Au2Bi4Pd9 in P-3m1, #164 by r²SCAN -> n(Bi 6p) per atom summed over filled states 3.1, occupied Bi 6p band center relative to the Fermi level -4.01 eV
Mn4Pd5Pt4 in I4/m, #87 by r²SCAN -> Mn-projected spin moment magnitude from a calculation with spin-orbit coupling 4.08 Bohr magnetons
PuRb2S3 in C2/m, #12 by r2SCAN+rVV10 -> volume 29.4 Å^3/atom
Al2O3 in Pbcn, O 1s core level by HSE06 -> core-level-to-VBM binding energy difference 527.19 eV